Calculated properties

Sr2MnO3 in Immm, on the lattice of Sr2CuO3 by HSE06 → density of states within about 0.2 eV of the Fermi energy 0.078 states/eV per atom, spin polarization ratio near the Fermi energy -3.27 %, maximum site-projected spin moment 3.444 μB
AgAuPdSn(110) in F-43m, #216, 13.8 Å thick film by BEEF-vdW → density of states within about 0.2 eV of the Fermi energy 0.361 states/eV per atom
Ni$_{3}$PdAg in C2/c, #15 by HSE06 (remark: doubtful: the cell isn't fully relaxed) → density of states within about 0.2 eV of the Fermi energy 0.264 states/eV per atom, spin polarization ratio near the Fermi energy -16.27 %, maximum site-projected spin moment 1.010 μB
HfPtAl(10-10) in P-62m, #189, 12.3 Å thick film by r²SCAN+SOC → density of states within about 0.2 eV of the Fermi energy 0.473 states/eV per atom
rock-salt InAs in Fm-3m, at 1 GPa by rSCAN → density of states within about 0.2 eV of the Fermi energy 0.533 states/eV per atom, Fermi velocity averaged over the Fermi surface 8.110 10⁵ m/s
Ru3CuAl2 in P3m1 by r²SCAN+rVV10 → density of states within about 0.2 eV of the Fermi energy 0.843 states/eV per atom
Nb$_{2}$Ti$_{3}$Cu$_{4}$ in P-3m1, #164 by r2SCAN → density of states within about 0.2 eV of the Fermi energy 1.298 states/eV per atom, Hill shear modulus 15.32 GPa, Young's modulus (Voigt–Reuss–Hill average) 44.48 GPa, elastic tensor component C$_{11}$ 194.9 GPa, elastic tensor component C$_{12}$ 144.8 GPa, elastic tensor component C$_{13}$ 120.9 GPa
Ni$_{6}$ZnIn in P-6m2, #187, FM by WC → density of states within about 0.2 eV of the Fermi energy 1.204 states/eV per atom, spin polarization ratio near the Fermi energy -46.59 %, maximum site-projected spin moment 0.255 μB
Pb$_{2}$TeSe$_{6}$ in C2/m, #12 by r²SCAN+rVV10 (remark: doubtful) → density of states within about 0.2 eV of the Fermi energy 0.153 states/eV per atom
Y$_{4}$PdZn in P4/mmm, #123 by PBEsol → density of states within about 0.2 eV of the Fermi energy 1.205 states/eV per atom, Hill shear modulus 29.48 GPa, Young's modulus (Voigt–Reuss–Hill average) 75.56 GPa, elastic tensor component C$_{11}$ 98.60 GPa, elastic tensor component C$_{12}$ 45.31 GPa, elastic tensor component C$_{13}$ 40.17 GPa
PbZn4Te5 in R-3m, at 3 GPa by PBEsol (remark: doubtful) → density of states within about 0.2 eV of the Fermi energy 0.285 states/eV per atom
ordered Ni$_{4}$Sn$_{0.5}$Ge$_{0.5}$ in C2/m, #12 by HSE06 (remark: doubtful) → density of states within about 0.2 eV of the Fermi energy 0.508 states/eV per atom
ScHf3Nb2 in P-62m by r2SCAN → density of states within about 0.2 eV of the Fermi energy 1.137 states/eV per atom, intraband plasma frequency ω$_{p}$ (isotropic average) 2.695 eV, in-plane Drude plasma frequency 2.657 eV, unscreened plasma frequency along c 2.768 eV, direction-averaged resistivity scaling figure of merit (ρ$_{0λ}$) 16.13 10⁻¹⁶ Ω m², resistivity–mean free path product in the basal plane 17.27 10⁻¹⁶ Ω m²
TaAl in Cmcm, #63 by AM05 → density of states within about 0.2 eV of the Fermi energy 0.478 states/eV per atom
auricupride (AuCu$_{3}$) by LDA → density of states within about 0.2 eV of the Fermi energy 0.243 states/eV per atom, Fermi velocity averaged over the Fermi surface 9.068 10⁵ m/s
MnB2 in P6/mmm, on the lattice of NbB2 by r²SCAN+SOC → density of states within about 0.2 eV of the Fermi energy 0.470 states/eV per atom, maximum site-projected spin moment 3.535 μB, largest absolute orbital contribution to an atom's magnetic moment 0.005 μB [experiment: unstrained MnB2 (P6/mmm): ordered moment 2.6 μB (for Mn, 77 K)]